Task: estimate the r²SCAN result for the 197Au Mössbauer spectrum of AuInNiZr (F$\bar{4}$3m).
Answer: ΔE$_{Q}$(Au) 0.00 mm/s